r2SCAN with spin–orbit coupling run on Hg2As3Br (C2/c), free holes (remark: The undoped crystal's own electrons and holes change the coefficient by 10 μV/K or more up to 10¹⁸ per cm³ at 900 K, and the second set's often at heavier doping and lower temperature too. Those values hang on the gap, and on giving electrons and holes the same relaxation time. r2SCAN usually makes a gap too narrow. HSE06 gives these bands a gap of 1.45 eV) finished: peak τ-scaled power factor σS²/τ at 300 K = 20 ×10¹⁰ W/(m K² s), peak τ-scaled power factor σS²/τ at 600 K = 43 ×10¹⁰ W/(m K² s), peak τ-scaled power factor σS²/τ at 900 K = 54 ×10¹⁰ W/(m K² s)
r2SCAN with spin–orbit coupling run on SrIn2P2 (P63/mmc), holes (remark: The undoped crystal's own electrons and holes change the coefficient by 10 μV/K or more up to 10¹⁸ per cm³ at 900 K, and the second set's often at heavier doping and lower temperature too. Those values hang on the gap, and on giving electrons and holes the same relaxation time. r2SCAN usually makes a gap too narrow. HSE06 gives these bands a gap of 1.03 eV) finished: peak τ-scaled power factor σS²/τ at 300 K = 3.0 ×10¹⁰ W/(m K² s), peak τ-scaled power factor σS²/τ at 600 K = 7.6 ×10¹⁰ W/(m K² s), peak τ-scaled power factor σS²/τ at 900 K = 12 ×10¹⁰ W/(m K² s)